Compound; Space group; Method; Remark; Result
C8H8O3; Cc, No. 9; r²SCAN+rVV10; -; "number of 2p electrons per carbon atom in filled states 2.7; centroid of the occupied C 2p PDOS (E_VBM = 0) -4.84 eV; number of 1s electrons per hydrogen atom in filled states 0.6; centroid of the occupied H 1s PDOS (E_VBM = 0) -5.61 eV; number of 2p electrons per oxygen atom in filled states 4.5; centroid of the occupied O 2p PDOS (E_VBM = 0) -4.23 eV"
NbMnCoPt; Pmmm; r²SCAN; -; density of states at the Fermi energy 0.60 per eV per atom
AlInP2(100) [zincblende (110)]/Ga2AsP(100) [zincblende (110)] heterojunction; -; HSE; not checked against measurements; "valence band offset of the film with respect to the substrate -0.38 eV; conduction band offset of the film with respect to the substrate 0.04 eV"
BiCdSe2Br; C2/m, No. 12; r²SCAN+rVV10; -; "hole effective mass along [010] 0.56 m_0; m_h* along a 0.74 m_0; m*_h,∥c 1.5 m_0"